Computed values

K3InPu2S6 (space group C2/m, monoclinic) by r²SCAN+rVV10 → energy above the convex hull 34 meV/atom, cohesive energy 4.27 eV/atom, mass density 4.88 g/cm³, ΔE_f with SOC -1.655 eV/atom
FeRh2S4 (space group Fd-3m, cubic) by r²SCAN → energy above the convex hull 0.0 meV/atom, cohesive energy 4.51 eV/atom, mass density 5.35 g/cm³
ZnCoPu2O8 (space group Cmmm, orthorhombic) by r²SCAN+U → energy above the convex hull 166 meV/atom, mass density 8.38 g/cm³
BaPdRhO6 (space group P312, trigonal) by r²SCAN → energy above the convex hull 95 meV/atom, cohesive energy 4.33 eV/atom, mass density 5.44 g/cm³